Calculations on KRbSe3 [Cmc21] with r²SCAN with spin–orbit coupling yield a r2SCAN gap with the coupling of 1.01 eV.

With GGA-PBEsol, we obtain for neutral Vac_Ir (site 2 of 3) in Ir3Ru3V2 [Pm] (32-atom supercell, referenced to the pure elements) a formation energy of 3.35 eV.

Calculations on Rb2PbP2S6 [R-3m] with HSE yield a theoretical least direct gap of 1.17 eV, a theoretical band gap with spin-orbit coupling of 0.85 eV and a theoretical least direct gap with spin-orbit coupling of 0.85 eV.

With HSE, we obtain for GaAgGeTe4 [I-4] a theoretical least direct gap of 1.58 eV, a theoretical band gap with spin-orbit coupling of 0.87 eV and a theoretical least direct gap with spin-orbit coupling of 1.26 eV.

Calculations on pyroxene-type GaBiO3 with derived from DFT (r²SCAN) yield a band gap of the r2SCAN run from which G0W0 starts of 2.41 eV.

With r²SCAN, we obtain for IrMgLi2 [P-43m] an interband ε2 (0.5 eV) of 14, an interband ε2 (0.75 eV) of 19, an interband ε2 (1 eV) of 37, an interband ε2 (1.25 eV) of 42, an interband ε2 (1.5 eV) of 31 and an interband ε2 (2 eV) of 17.

Calculations on non-crystalline Zn–In–Ga–O (29.9 at.% Zn, 13.8 at.% In, 2.3 at.% Ga and 54 at.% O) with r²SCAN+rVV10 (remark: a learned potential made the glass) yield a density of 6.044 g/cm³, a Young's modulus of 95.408 GPa, a mean coordination of the cations of 4.569, a mean bond length of 2.040 Å and a formation energy of -1.649 eV/atom.

With r²SCAN, we obtain for AlV3O9 [C2/c] an elastic constant (C44) of 24.7 GPa, an elastic constant (C55) of 48.6 GPa, an elastic constant (C66) of 47.5 GPa, an elastic constant (C15) of -7.3 GPa, an elastic constant (C25) of 3.6 GPa and an elastic constant (C35) of 8.5 GPa.

Calculations on Al2AuPd6 [C2/m] with r²SCAN yield a states at the Fermi level per eV per atom of its element (Pd 4d) of 0.27, a states at the Fermi level per eV per atom of its element (Au 5d) of 0.096 and a states at the Fermi level per eV per atom of its element (Al 3p) of 0.30.

Calculations on the (11-20) surface of Cu2Be13Te14 [P3m1] with r²SCAN+rVV10 yield a surface ionization energy of 4.93 eV.

Calculations on GaRuLa [Pnma] with r²SCAN yield an interband ε2 (3 eV) of 14 and an interband ε2 (5 eV) of 7.4.

Calculations on MgGeB2O6 [R-3] with r²SCAN yield a mean longitudinal polar phonon of 88 meV.

With r²SCAN, we obtain for AgTl2LiF8 [P-1] an energy above hull of 46 meV/atom, a cohesive energy of 3.35 eV/atom, a density of 6.80 g/cm³ and a formation energy with spin-orbit coupling of -2.018 eV/atom.

With r²SCAN, we obtain for RuIn2O6 [P212121] a density of 6.47 g/cm³, an energy above competing phases of 60 meV/atom, a cohesive energy of 4.50 eV/atom and a states at Fermi level of 0.19 per eV per atom.

Calculations on Ta2WMo8 [C2/m] with r²SCAN yield a permittivity at 633 nm (ε1) of -1.0 and a permittivity at 633 nm (ε2) of 29.

Calculations on AlInBaGe2 [P3m1] with HISS (remark: without LO-TO splitting) yield a highest zone-center phonon frequency of 268 cm⁻¹.